First-principles data

formula	symmetry	system	theory	50% thermal conductivity accumulation frequency [cm-1]	90% thermal conductivity accumulation frequency [cm-1]
GaS2	P-1	at 300 K	r2SCAN+rVV10	55	123